Calculated properties

formula	symmetry	case	method	result
HfSi5N8	I-4	+1% biaxial strain in the (001) plane	B3PW91	computed minimum vertical band gap 5.243 eV
NiCo2(PO4)2	C2/m	-	r2SCAN+U	average volume per atom 9.8 Å³ per atom